First-principles data

Calculations on NbAsO5 [P-1] (compare: structure) with PBEsol against the same structure relaxed again yield a PBEsol energy above the lower-energy polymorph reported for this attempt of 62 meV atom⁻¹.